First-principles data

formula & symmetry & system & theory & remark & result \\
\hline
orthorhombic LaIrZn$_{2}$ intermetallic & No. 63 & - & r2SCAN & - & energy width ΔE of the hyperbolic window 0.00 eV; mean imaginary part of the interband dielectric function from 800 to 2500 nm 30 \\
Pr2SiO4Te & Pbcm & at 600 K & r2SCAN & - & lattice thermal conductivity (κ$_{l}$) along [100] 1.6 W m-1 K-1; lattice thermal conductivity along [010] 1.7 W m-1 K-1; lattice thermal conductivity along [001] 1.2 W m-1 K-1 \\
F-43m BeTe(110) on I-42d ZnSiAs2(110) & - & - & r2SCAN+rVV10 with dielectric-dependent hybrid r2SCAN band edges & not checked against measurements & valence band offset E$_{v}$(film) − E$_{v}$(substrate) -0.22 eV; conduction band offset E$_{c}$(film) − E$_{c}$(substrate) 0.73 eV \\
(113) tetragonal manganese aluminum antimonide Mn$_{6}$AlSb surface & No. 123 & - & r2SCAN & - & surface energy γ 1.3 J m-2 \\
Sc2InSe & R3m & - & r2SCAN & - & plasma frequency ω$_{p}$ 3.11 eV; RMS Fermi velocity 3.88 ×10⁵ m/s; resistivity–mean free path product (ρλ) 20.8 ×10⁻¹⁶ Ω m²; ω$_{p}$,min 2.52 eV; largest principal value of ω$_{p}$ 3.37 eV; ρλ product along the best axis 17.7 ×10⁻¹⁶ Ω m² \\
rhombohedral CdAlSbTe & No. 160 & - & strained cells' stresses (r2SCAN+rVV10) & - & longitudinal elastic constant c$_{l}$ (input to AMSET) 79 GPa \\
rhombohedral BaSrTeS & No. 160 & - & r2SCAN+rVV10 & - & shear modulus G 24.5 GPa; Young modulus 61.3 GPa; ν 0.25; density ρ 4.61 g/cc; bulk modulus B 40.9 GPa; A^U 0.89 \\
tetragonal MnRh$_{2}$Ir intermetallic & No. 139 & - & r2SCAN & - & maximum integrated spin magnetization within an atomic sphere 3.73 μ_B \\
monoclinic Au$_{2}$SiS$_{3}$ & No. 14 & - & r2SCAN+rVV10, at 300 K with vibrations & - & r2SCAN volume at 300 K including vibrational effects 24.39 A^3/atom \\
CsYSnCl6 & P312 & -2.25% biaxial strain in the (0001) plane & mBEEF & - & V/N 37 A^3/atom \\
triclinic VOF$_{2}$ & No. 1 & - & r2SCAN+U & - & elastic constant C$_{45}$ 2.2 GPa; elastic constant C$_{46}$ -1.3 GPa; elastic constant C$_{56}$ 24.5 GPa \\
Zn4SeTe3 & Pmm2 & - & r2SCAN+D4 & - & calculated direct gap E$_{g}$,dir 1.581 eV \\
hexagonal Ga$_{2}$S$_{3}$ & - & Ga$_{\mathrm{i}}$, under the most favorable growth conditions for the defect & r2SCAN with HSE06 band edges & - & formation energy (charge +3, Fermi level at VBM) -2.28 eV; formation energy (charge +2, Fermi level at VBM) -0.54 eV; formation energy (charge +1, Fermi level at VBM) 0.90 eV; formation energy (charge 0, Fermi level at VBM) 2.85 eV; formation energy (charge -1, Fermi level at VBM) 5.47 eV; formation energy (charge -2, Fermi level at VBM) 8.76 eV \\
tetragonal scandium nickel gallium boride Sc$_{2}$Ni$_{5}$GaB$_{2}$ & No. 127 & - & r2SCAN & - & unsigned quadrupole coupling constant (QCC) of Ga 16.6 MHz; highest zero-field quadrupole resonance frequency of the Ga nuclei 8.32 MHz; V$_{zz}$ at the B nucleus -0.23 ×10²¹ V/m²; η of the EFG at B 0.89; unsigned quadrupole coupling constant (QCC) of B 0.228 MHz; highest zero-field quadrupole resonance frequency of the B nuclei 0.128 MHz \\
(100) orthorhombic LaFe$_{2}$PN surface & No. 63 & d$_{slab}$ = 7.5 Å & PBEsol & - & calculated electronic band gap 0.0 eV \\
tetragonal Hf$_{3}$MnPd$_{12}$ intermetallic & No. 123 & under +1.5% shear between [001] and [110] & PBEsol & doubtful: the result may have an error that comes from the set-up or the analysis & highest spin magnetic moment among all atomic sites 4.011 μ_B \\